First-principles data

r²SCAN+U predicts that BiCuF6 in Fm-3m, #225 has a largest spin moment within a sphere of 1.15 μB. r2SCAN meta-GGA gives CuVF6 in I4/mmm a largest spin moment within a sphere of 0.80 μB. r2SCAN meta-GGA gives Pb2Gd2O7 pyrochlore a largest spin moment within a sphere of 6.87 μB, a mean spin splitting in the top 1 eV of filled states of 0.038 eV, a mean spin splitting in the bottom 1 eV of empty states of 0.006 eV and a best other order less best altermagnet of 0.0 meV per magnetic atom. r2SCAN meta-GGA gives NbMn4Ga in F-43m a largest spin moment within a sphere of 2.41 μB and a best other order less best altermagnet of -69 meV per magnetic atom. r2SCAN meta-GGA predicts that Ag2CrTi2S6 in C2/m, #12 has a largest spin moment within a sphere of 2.67 μB. r2SCAN meta-GGA predicts that MnRuRhSi in F-43m has a largest spin moment within a sphere of 3.67 μB. r2SCAN meta-GGA predicts that Zr3VSe6 in R-3, #148 has a largest spin moment within a sphere of 2.25 μB. r2SCAN meta-GGA gives TiCrGe in I4/mmm, #139 a largest spin moment within a sphere of 2.81 μB, a mean spin splitting in the top 1 eV of filled states of 0.133 eV, a mean spin splitting in the bottom 1 eV of empty states of 0.24 eV and a best other order less best altermagnet of 42 meV per magnetic atom. r2SCAN meta-GGA gives CrNiPt3 in Cmcm, #63 a largest spin moment within a sphere of 2.83 μB. r2SCAN meta-GGA gives Ti5Ta2Nb2 in P-1, #2 a largest spin moment within a sphere of 0.39 μB. r²SCAN+U predicts that Rb2KPuO5 in Immm, #71 has a largest spin moment within a sphere of 1.15 μB. r²SCAN+U predicts that Co2ZrGe4O12 in P4/nbm, #125 has a largest spin moment within a sphere of 2.62 μB, a mean spin splitting in the top 1 eV of filled states of 0.016 eV, a mean spin splitting in the bottom 1 eV of empty states of 0.019 eV and a best other order less best altermagnet of 0.3 meV per magnetic atom. r2SCAN meta-GGA predicts that CoIr5 in P-62m, #189 has a largest spin moment within a sphere of 2.07 μB. r²SCAN+rVV10 predicts that Cs2MnSiSe4 in Fddd, #70 has a largest spin moment within a sphere of 4.21 μB. r²SCAN+U gives GaVO3 in Cmcm a largest spin moment within a sphere of 1.58 μB. r2SCAN meta-GGA gives Nb2Mn3Ir in C2/m, #12 a largest spin moment within a sphere of 3.07 μB.